Simulation summary

formula & symmetry & functional & result \\
\hline
Hg$_{2}$SnGeAs$_{4}$ & I$\bar{4}$, no. 82 & DFT (r2SCAN) & unit cell volume 431.0 Å³; number of atoms in the cell 16; volume per atom 26.94 Å³ \\
TeSe4 & Cc & r2SCAN+rVV10 & unit cell volume (Z = 4) 646.4 Å³; volume per atom 32.32 Å³ \\
SrC$_{2}$ & C2/m, no. 12 & DFT (LDA) & unit cell volume 219.1 Å³; number of atoms in the cell 12; volume per atom 18.26 Å³ \\
ScPt$_{2}$Zn & I4/mmm, no. 139 & DFT (r2SCAN) & unit cell volume 125.0 Å³; number of formula units Z 2 \\
Mg$_{4}$MnTe$_{4}$S & I$\bar{4}$, no. 82 & r2SCAN+rVV10 & unit cell volume 609.2 Å³; number of atoms in the cell 20 \\
ZrTiCSe & R3m, no. 160 & rMS-RPBEl & unit cell volume (hexagonal axes) 179.3 Å³; number of formula units Z 3 \\
Mn$_{2}$SnSe$_{4}$ & I$\bar{4}$2m, no. 121 & DFT (PBEsol) & unit cell volume 350.8 Å³; number of formula units Z 2 \\
NiIn$_{2}$TiO$_{6}$ & P$\bar{6}$m2, no. 187 & DFT (LDA) & unit cell volume 111.5 Å³; number of formula units Z 1 \\
PbBi & Pm$\bar{3}$m, no. 221 & DFT (PBE) & unit cell volume 63.71 Å³; number of formula units Z 1 \\
TaNb$_{2}$N$_{3}$ & Cmmm, no. 65 & DFT (PBEsol) & unit cell volume 251.6 Å³; number of atoms in the cell 24 \\
COS & R3m, no. 160 & r2SCAN+D3(BJ)-ATM & unit cell volume (hexagonal axes) 189.1 Å³; number of formula units Z 3 \\
Sc$_{6}$AsS$_{5}$ & C2/m, no. 12 & DFT (PBEsol) & unit cell volume (24 atoms) 420.1 Å³ \\
fluorite-type CoSi$_{2}$ & - & DFT (r2SCAN) & unit cell volume 150.1 Å³; number of atoms in the cell 12 \\
Ag2ZnSnS4 & I-42m & DFT (LDA) & unit cell volume 345.9 Å³; number of atoms in the cell 16 \\
CaTlInPbBr$_{6}$ & R3, no. 146 & hybrid DFT (HSE06) & unit cell volume (hexagonal axes, Z = 3) 1134 Å³; volume per atom 37.80 Å³ \\
Hg$_{5}$SeTe$_{4}$ & I$\bar{4}$, no. 82 & Stillinger-Weber (force field) & unit cell volume 650.5 Å³; number of formula units Z 2 \\